Computed values

When Ca$_{3}$Pt$_{6}$Si$_{2}$ (space group Im$\bar{3}$m, no. 229) is calculated with r²SCAN, the mean Bader basin volume V$_{Bader}$ of Ca is 13.7 Å³, the mean Bader basin volume V$_{Bader}$ of Pt is 22.3 Å³ and the mean Bader basin volume V$_{Bader}$ of Si is 13.2 Å³.
When MnVO4 (space group Cmcm) is calculated with r2SCAN+U, the magnitude of the V quadrupole coupling constant is 4.09 MHz and the frequency of the uppermost V NQR line is 0.867 MHz.
When MgB$_{4}$O$_{5}$(OH)$_{4}$·7H$_{2}$O (space group P$\bar{1}$, no. 2) is calculated with r2SCAN+rVV10, the energy above the hull (EAH) is 2 meV per atom, the E$_{coh}$ is 4.53 eV per atom and the volumetric mass density is 1.78 g cm⁻³. Measurements on MgB4O5(OH)4·7H2O (P-1) find a density of 1.7 g/cm³ (hungchaoite).
We ran r²SCAN on the (0001) face of Sc$_{4}$InN$_{3}$ (space group P6$_{3}$/mmc, no. 194) (Sc-terminated, with N beneath) and found that its WF is 4.68 eV.